DFT results

[r²SCAN+rVV10] cubic Pt(111) on orthorhombic AlTaO4(010): closest atomic contact across the interface = 2.22 angstrom, interface dipole = 1.11 eV
[hybrid DFT (HSE06)] BiHgSn in I4mm, #107 (remark: doubtful): mean Fermi velocity ⟨v_F⟩ = 12.26 10⁵ m/s
[HSE06+SOC] BaIn2Te4 in Cccm, #66, p-type conduction: maximum power factor divided by relaxation time at 300 K = 6.4 ×10¹⁰ W/(m K² s), maximum power factor divided by relaxation time at 600 K = 17 ×10¹⁰ W/(m K² s), maximum power factor divided by relaxation time at 900 K = 27 ×10¹⁰ W/(m K² s)
[PET-OMAD-S (machine-learned potential)] TaZnZr in Cmme, #67: lowest optical-branch frequency at the BZ center (negative for an imaginary mode) = 43.90 cm⁻¹
[r²SCAN+U+rVV10] F5MoOTl2 in I4mm, #107: enthalpy of formation = -2.3 eV per atom
[DFT (r2SCAN)] Hf2Pd2Sn in P4/mbm, #127: calculated band gap with SOC = 0.00 eV
[PET-OMAD-S (machine-learned potential)] ordered Mg1.75Zn0.25Ge in P-43m, #215 (remark: doubtful: the cell and its end members may not have kept one structure): excess enthalpy over a mechanical mixture of Fm-3m Mg2Ge and Fm-3m Zn2Ge = 6.840 meV atom⁻¹
[r²SCAN+rVV10] Ag2InSe4Sn in Pmn2_1, #31: Sn 5s-band center vs. E_F (occupied states) = -7.26 eV, Sn 5p orbital occupancy per atom = 1.9, Se 4p orbital occupancy per atom = 4.6, Se 4p-band center vs. E_F (occupied states) = -3.47 eV
[r²SCAN+U] AgAsO5V in C2/c, #15: average Bader volume of Ag = 17.2 Å3, average Bader volume of V = 7.0 Å3, average Bader volume of As = 7.5 Å3, average Bader volume of O = 12.8 Å3
[r²SCAN with HSE06 band edges] KNa2O9P3 in P-1, #2, Na_i, in the growth that favours it most: midgap formation energy = 0.90 eV
[DFT (r2SCAN)] Ba2Sn in Pnma, #62: electric field gradient V_zz at Sn = 1.58 ×10²¹ V/m², EFG asymmetry parameter η at the Sn site = 0.47
[DFT (r2SCAN)] La2Pd4SbAs3 in P-4m2: average Bader volume of La = 22.2 Å3, average Bader volume of Pd = 19.4 Å3, average Bader volume of Sb = 22.4 Å3, average Bader volume of As = 20.3 Å3